DFT results

orthorhombic Cd1 O3 Sr2 in No. 71
functional: PBEsol
unit cell volume (Z = 2): 184.6 Å³